With r2SCAN+rVV10, we obtain for CoMnSe3 (space group P-3) a volume of the unit cell of 760.0 Å³ and a number of atoms in the cell of 40.
With HSE06, we obtain for Cs24Cr7O24(AsO4) (space group P1) a volume of the unit cell of 1441 Å³ and a number of atoms in the cell of 60.
Calculations on Sn4SiGe3 (space group Pmm2) with r2SCAN yield a volume of the unit cell of 226.5 Å³ and a number of formula units Z of 1.
Calculations on La4IrGe (space group P2_1/m) with r2SCAN yield a volume of the unit cell (Z = 2) of 370.0 Å³.
Calculations on NiCu3 (space group Pmmm) with PBEsol yield a volume of the unit cell of 44.09 Å³ and a number of formula units Z of 1.
Calculations on Tl5SbO5 (space group Cmc2_1) with r2SCAN yield a volume of the unit cell of 1793 Å³, a number of formula units Z of 8 and a volume per atom of 20.38 Å³.
Calculations on Fe3Mn2Pt4Au3 (space group P2/m) with PBEsol yield a volume of the unit cell (12 atoms) of 173.4 Å³.
With MACE-MPA-0 (machine-learned potential), we obtain for BaAlGaO4 (space group Cc) a volume of the unit cell (28 atoms) of 448.5 Å³.
Calculations on Sr6N3I2Br (space group P-3m1) with r2SCAN yield a volume of the unit cell (12 atoms) of 314.5 Å³.
Calculations on Al2PAs (space group R3m) with r2SCAN+rVV10 yield a volume of the unit cell (hexagonal axes) of 258.8 Å³, a number of formula units Z of 3 and a volume per atom of 21.56 Å³.
With PET-MAD-S 1.6 (machine-learned potential), we obtain for LaWN3 (lanthanum tungsten nitride) (space group Pmc2_1) a volume of the unit cell of 130.4 Å³ and a number of atoms in the cell of 10.
Calculations on AgAlO2 (silver aluminium oxide) (space group P3m1) with r2SCAN yield a volume of the unit cell (4 atoms) of 49.73 Å³.
With MACE-MPA-0 (machine-learned potential), we obtain for CaCdBi4O12 (space group Pm) a volume of the unit cell of 270.8 Å³ and a number of atoms in the cell of 18.
Calculations on MgGaAsO (space group Pca2_1) with PBEsol yield a volume of the unit cell (Z = 4) of 268.4 Å³.
With PBE0, we obtain for ZrGeTe4 (space group Cmc2_1) a volume of the unit cell (24 atoms) of 757.9 Å³.
Calculations on AgCuTlInSe4 (space group I-4) with BEEF-vdW yield a volume of the unit cell (16 atoms) of 458.3 Å³.
With r2SCAN, we obtain for TlBa2Hg2V3O12 (space group I4_1/acd) a volume of the unit cell of 2504 Å³, a number of atoms in the cell of 160 and a volume per atom of 15.65 Å³.
Calculations on BaSr2As2 (space group P-3m1) with r2SCAN (remark: doubtful: two programs disagree under PBEsol) yield a volume of the unit cell (Z = 1) of 182.8 Å³.
Calculations on NdRe2Fe10 (space group Immm) with r2SCAN yield a volume of the unit cell (Z = 2) of 356.5 Å³.
With HSE06, we obtain for cubic samarium sesquioxide a volume of the unit cell (80 atoms) of 1302 Å³ and a volume per atom of 16.28 Å³.
Calculations on CuIn3Se5 (space group P1) with r2SCAN+rVV10 yield a volume of the unit cell of 240.5 Å³ and a number of formula units Z of 1.
With PBEsol, we obtain for Ag3Sb (space group P-3m1) a volume of the unit cell of 76.45 Å³, a number of formula units Z of 1 and a volume per atom of 19.11 Å³.
With PBEsol, we obtain for chalcopyrite magnesium silicon nitride a volume of the unit cell of 169.7 Å³ and a number of atoms in the cell of 16.
With r2SCAN+rVV10, we obtain for NaCu2TaSe4 (space group P-42m) a volume of the unit cell (Z = 1) of 222.0 Å³ and a volume per atom of 27.75 Å³.
With PBE, we obtain for V3InO6 (space group R3) a volume of the unit cell (hexagonal axes, Z = 3) of 694.9 Å³.
Calculations on Ta5V (space group P4/mmm) with r2SCAN+rVV10 yield a volume of the unit cell (Z = 1) of 102.9 Å³.
Calculations on Hf2GeS4Se2 (space group Cm) with HSE06+D3(BJ) yield a volume of the unit cell (18 atoms) of 396.6 Å³.
Calculations on MnGaB (space group C2/m) with PBEsol yield a volume of the unit cell (Z = 4) of 122.8 Å³.
With r2SCAN+rVV10, we obtain for Ca3Ge2P4 (space group P2_1/c) a volume of the unit cell (36 atoms) of 806.8 Å³.
Calculations on GeS2 (germanium disulphide) (space group P6_3/mmc) with LDA (remark: doubtful: it relaxed to a cell whose proportions differ from the given one's by over 8%) yield a volume of the unit cell (6 atoms) of 106.8 Å³.
With r2SCAN+rVV10, we obtain for Ba2Si2P (space group Fmmm) a volume of the unit cell of 1206 Å³ and a number of atoms in the cell of 40.
Calculations on GeTi (space group Pm-3m) with PBE yield a volume of the unit cell of 32.83 Å³ and a number of atoms in the cell of 2.